{"formula": "Ag4P2S7", "sg": "C2/c", "case": "interstitial Ag", "xc": "r2SCAN with HSE06 band edges", "emission width at 300 K (hole capture at charge -1) [eV]": 0.41}
{"formula": "Ti4Ni2C", "sg": "Fd-3m, #227", "xc": "DFT (r2SCAN)", "density [g/cm³]": 5.83, "energy above competing phases [meV/atom]": -11, "cohesive energy [eV/atom]": 5.66, "states at Fermi level [per eV per atom]": 0.87}
{"formula": "Sc5Si2Sb", "sg": "Fmmm", "xc": "DFT (r2SCAN)", "density of states within about 0.4 eV of the Fermi level [states/eV per atom]": 1.100}
{"formula": "HfMnPt2", "sg": "P4/mmm, #123", "xc": "PET-OMat-S (machine-learned potential)", "remark": "without LO-TO splitting", "highest zone-center phonon [cm-1]": 207}
{"formula": "Rh3Pb2S2", "sg": "R-3m", "xc": "DFT (r2SCAN)", "permittivity at 633 nm (ε1)": -1.2, "permittivity at 633 nm (ε2)": 15}
{"formula": "L12 ScAl3", "sg": "Pm-3m, #221", "case": "conduction electrons", "xc": "r2SCAN+SOC", "remark": "The undoped crystal's own electrons and holes change the coefficient by 10 μV/K or more up to 10²⁰ per cm³ at 300 K, up to 10²¹ at 600 K and up to 10²¹ at 900 K, and the second set's often at heavier doping and lower temperature too. Those values, of which some even have their sign reversed, hang on the overlap, and on giving electrons and holes the same relaxation time. r2SCAN can close a real gap. HSE06 gives these bands no gap", "Seebeck coefficient at 900 K (doping 1e+18 per cm³) [μV/K]": 2, "Seebeck coefficient at 900 K (doping 1e+19 per cm³) [μV/K]": 2, "Seebeck coefficient at 900 K (doping 1e+20 per cm³) [μV/K]": 2, "Seebeck coefficient at 900 K (doping 1e+21 per cm³) [μV/K]": 3}
{"formula": "non-crystalline Ta-Ti-Nb-O (cation ratio Ta:Ti:Nb = 50:42:8)", "xc": "r2SCAN+rVV10", "remark": "a learned potential made the glass", "density [g/cm³]": 5.96}
{"formula": "CuPt-ordered In2SbAs", "sg": "R3m", "case": "121Sb Mössbauer spectrum", "xc": "r2SCAN+rVV10", "isomer shift against InSb (Sb) [mm/s]": 0.63, "quadrupole coupling (Sb) [mm/s]": -2.13, "field gradient Vzz (Sb) [×10²¹ V/m²]": 4.85, "field gradient's asymmetry (Sb)": 0.00}
{"formula": "Mg3SnN", "sg": "Pm-3m, #221", "xc": "DFT (r2SCAN)", "formation energy [eV/atom]": -0.49}
{"formula": "YScTe2", "sg": "P-3m1, #164", "xc": "r2SCAN, from the Fermi surface", "mean plasma frequency [eV]": 3.15}
{"formula": "MgCd3SeTe2S", "sg": "Pm", "xc": "WC", "formation energy [eV/atom]": -0.55}
{"formula": "LaAgInGa2", "sg": "I-4m2, #119", "xc": "DFT (r2SCAN)", "wavelength (dip in reflectance) [nm]": 690, "reflectance (dip in reflectance) [%]": 52}